Simulation summary

Crystal & Space group & Case & Functional & Remark & Magnetization M [μB/atom] \\
\hline
MnIr$_{6}$Ga$_{5}$ & Immm, #71 & - & r2SCAN meta-GGA & - & 0.00 \\
Pd$_{4}$Ag$_{3}$Zn & R$\bar{3}$m, #166 & - & DFT (PBEsol) & - & 0.00 \\
NaLaSn$_{6}$ & Fm$\bar{3}$m, #225 & - & r2SCAN meta-GGA & - & 0.00 \\
ScPd$_{2}$B & P6$_{2}$22, #180 & - & r2SCAN meta-GGA & - & 0.00 \\
NaSr$_{3}$SbO$_{6}$ & R$\bar{3}$c, #167 & - & BEEF-vdW & - & 0.00 \\
Mn$_{4}$CN & P$\bar{6}$m2, #187 & - & r2SCAN meta-GGA & - & 0.00 \\
CoRh$_{3}$Ga$_{4}$ & P4/mmm, #123 & - & r2SCAN meta-GGA & - & 0.13 \\
Ni$_{2}$CuSn & P4/mmm, #123 & on the lattice of Pd2CuSn & LDA (VWN) & - & 0.00 \\
MnRhPdGa & F$\bar{4}$3m, #216 & - & r2SCAN meta-GGA & - & 1.18 \\
Tl$_{4}$V$_{2}$O$_{7}$ (thallium pyrovanadate) & P$\bar{3}$m1, #164 & - & r2SCAN meta-GGA & - & 0.00 \\
LiDySe$_{2}$ & R$\bar{3}$m, #166 & - & r²SCAN+rVV10 & 4f moments left out & 0.00 \\
Ca$_{2}$VO$_{3}$ & Immm, #71 & +1.6% uniaxial strain along [010], other dimensions held & HISS & - & 0.00 \\